[r2SCAN+rVV10] GaSb₃STe₅ (R3m): conventional cell volume (hexagonal axes, Z = 3) = 891.5 Å³
[r2SCAN] Pt₂Nb₃Ti₄ (P3̄m1): conventional cell volume (Z = 1) = 145.6 Å³, volume per atom = 16.18 Å³
[r2SCAN] Sn₄SSeTe₂ (C2/m): conventional cell volume = 462.8 Å³, number of formula units Z = 2
[OFR2] uranium trisilicide (Pm3̄m): conventional cell volume = 63.76 Å³, number of formula units Z = 1
[r2SCAN] In₇B₆Se₆ (R3̄): conventional cell volume (hexagonal axes) = 3043 Å³, number of atoms in the cell = 114, volume per atom = 26.69 Å³
[PBEsol] Pt₂NbZr₅ (P4̄m2): conventional cell volume = 152.2 Å³, number of atoms in the cell = 8
[PET-OMat-S (machine-learned potential)] Al₅PAs₄ (R3m): conventional cell volume (hexagonal axes, 30 atoms) = 689.7 Å³
[PBEsol] Al₂GaB₂N₅ (Imm2): conventional cell volume (20 atoms) = 172.3 Å³
[r2SCAN] Ti₂LiO₂N (P6₃/mmc): conventional cell volume (Z = 2) = 112.7 Å³
[r2SCAN] GaIn₂Sc₃N₆ (R3): conventional cell volume (hexagonal axes) = 509.2 Å³, number of formula units Z = 3
[r2SCAN] Hf3C2N (Immm): conventional cell volume = 146.4 Å³, number of formula units Z = 2
[WC] Ba6MgPbO2 (Fm-3m): conventional cell volume (Z = 4) = 1310 Å³
[PBEsol] K4NiO4 (C2/m): conventional cell volume (Z = 2) = 313.0 Å³
[rVV10] NbBiBa₂O₆ (Pmm2) (remark: doubtful): conventional cell volume = 180.0 Å³, number of atoms in the cell = 10
[PBE] elpasolite BiNaCs₂F₆: conventional cell volume (40 atoms) = 817.8 Å³
[EAM (force field)] Al₂W₃Mo₂Ta (C2): conventional cell volume (16 atoms) = 269.7 Å³
[LDA] hafnon (hafnium silicate): conventional cell volume (Z = 4) = 252.0 Å³
[WC] α-germanium telluride: conventional cell volume (hexagonal axes) = 162.0 Å³, number of atoms in the cell = 6, volume per atom = 27.01 Å³
[PET-OMAD-S+D3(BJ) (machine-learned potential)] In2Ga4AlSb7 (Imm2): conventional cell volume = 817.3 Å³, number of atoms in the cell = 28
[PET-OMat-S (machine-learned potential)] AlScAs₂ (P4/mmm): conventional cell volume = 80.40 Å³, number of formula units Z = 1, volume per atom = 20.10 Å³
[HSE06] BiLaSrS (R3m): conventional cell volume (hexagonal axes) = 388.9 Å³, number of formula units Z = 3
[BEEF-vdW] AlInCu₂Ni₂Ti₂ (P4̄m2): conventional cell volume = 113.4 Å³, number of formula units Z = 1
[PBEsol] Co6PtNi (Pmm2): conventional cell volume = 88.59 Å³, number of formula units Z = 1
[PBE+U] Ni₂CdRb₃F₉ (P4/mmm): conventional cell volume = 233.7 Å³, number of atoms in the cell = 15
[LDA] ZnHgBeS₃ (Imm2): conventional cell volume = 224.6 Å³, number of atoms in the cell = 12, volume per atom = 18.72 Å³
[r2SCAN] B₄PAsSb₂ (Pmm2): conventional cell volume (8 atoms) = 122.3 Å³
[PBEsol] HgBeS₂ (P4̄m2): conventional cell volume = 76.48 Å³, number of formula units Z = 1
[MACE-MPA-0 (machine-learned potential)] zinc-blende CdSe (F-43m): conventional cell volume = 242.4 Å³, number of formula units Z = 4
[r2SCAN] cubic barium zirconate (Pm3̄m): conventional cell volume (Z = 1) = 74.41 Å³
[r2SCAN+rVV10] BaHgSiS4 (Ama2): conventional cell volume = 722.1 Å³, number of formula units Z = 4
[r2SCAN] ZrSnS₃ (R3m): conventional cell volume (hexagonal axes) = 395.0 Å³, number of formula units Z = 3
[r2SCAN] Hg₂Pt₅Ti (P4/mmm): conventional cell volume = 130.9 Å³, number of atoms in the cell = 8, volume per atom = 16.36 Å³